{"compound": "ZnIn2GeN4", "space_group": "I-42m", "method": "r2SCAN, quasi-harmonic to first order", "mean linear thermal expansion coefficient at 300 K from r2SCAN [×10⁻⁶ K⁻¹]": 4.6, "mean α_L (r²SCAN, 300–1000 K) [×10⁻⁶ K⁻¹]": 6.0, "average Grüneisen parameter at 300 K (r2SCAN)": 0.92, "thermal pressure coefficient αK_T at 300 K calculated with r²SCAN [MPa/K]": 2.12}